Computed values

crystal	space group	functional	daylight through a 10 nm film [%]	width of hyperbolic range [eV]	mean interband ε2 from 800 to 2500 nm
Ba4Au3	#12	r2SCAN	60	0.00	27
Ba3Ca2Au4Zn2	#164	r2SCAN	43	0.00	38